Calculated properties

## BaZnSnSi2 [I-4m2, no. 119]
DFT-r2SCAN results
volume of the conventional unit cell (10 atoms): 235.3 Å³

## ZnAc2O4 [I4/mmm, no. 139]
DFT (LDA) results
volume of the conventional unit cell (14 atoms): 199.5 Å³

## CsNd2Te6 [I4/mmm, no. 139]
r2SCAN+rVV10 results
volume of the conventional unit cell (Z = 2): 622.3 Å³

## SiGe [R-3m]
GFN1-xTB (tight binding) results
volume of the conventional unit cell (hexagonal axes, 12 atoms): 278.0 Å³

## α-Ti [P63/mmc]
SCAN results
volume of the conventional unit cell: 34.45 Å³
number of atoms in the cell: 2

## BaCaTiSe4 [P4/nbm]
SevenNet-0 (machine-learned potential) results
volume of the conventional unit cell: 491.6 Å³
number of formula units Z: 2

## Mg5STe4 [R3m, no. 160]
PET-OMat-S (machine-learned potential) results
volume of the conventional unit cell (hexagonal axes): 961.6 Å³
number of formula units Z: 3

## La4SiGeS2 [I-4m2, no. 119]
HSEsol results
volume of the conventional unit cell: 435.6 Å³
number of formula units Z: 2
volume per atom: 27.22 Å³